Calculated properties

stage-2 lithiated graphite (LiC12), 2D slab, 2-layer stack by rev-vdW-DF2 -> cleavage energy Ecl 0.46 J m⁻²
Rh2Au (space group P-3m1), (01-14) surface by r2SCAN -> electron work function 4.78 eV
NbCoNiRh (space group Pmmm) by r2SCAN -> stiffness matrix element C44 155 GPa, stiffness matrix element C55 148 GPa, stiffness matrix element C66 167 GPa
Ga3PAs2 (space group C2), (100) surface, 11.8 Å film by r2SCAN -> specific surface energy 0.80 J m⁻²